We ran r²SCAN on hexagonal NaLiO2 (P63/mmc) and found that its unit cell volume is 80.32 Å³, its number of formula units Z is 2 and its volume per atom is 10.04 Å³.
We ran rev-vdW-DF2 on rhombohedral SrZrN2 (R-3m) and found that its unit cell volume (hexagonal axes) is 173.9 Å³ and its number of atoms in the cell is 12.